{"compound": "O₆RbTeV", "space_group": "Ima2", "method": "r2SCAN+U", "unit-cell volume [Å³]": 505.4, "number of formula units Z": 4, "volume per atom [Å³]": 14.04}
{"compound": "BrF3", "space_group": "Cmc21", "method": "MACE-MPA-0+D3(BJ) (machine-learned potential)", "remark": "doubtful: it relaxed to a cell whose proportions differ from the given one's by over 8%", "unit-cell volume [Å³]": 283.1, "number of atoms in the cell": 16}